1. InBiS (C2/m, #12): r²SCAN+D3(BJ) cell volume (Z = 4) 361.3 Å³, volume per atom 30.11 Å³
2. CrB (Cmcm): r²SCAN cell volume V (8 atoms) 65.67 Å³, volume per atom 8.209 Å³
3. Ti3C2N (P-3m1, #164): r²SCAN cell volume (Z = 1) 59.46 Å³, volume per atom 9.910 Å³
4. TcAu2Tl5 (P-6, #174): r²SCAN unit cell volume 1924 Å³, number of atoms in the cell 72